Simulation summary

| Crystal | Symmetry | Theory | Largest site-resolved magnetic moment [μB] | Saturation magnetization [T] | Energy change from FM to the most stable non-FM ordering [meV per magnetic atom] |
|---|---|---|---|---|---|
| Li3CuMn2S4 | I-42m | PBE | 3.79 | 0.00 | -226 |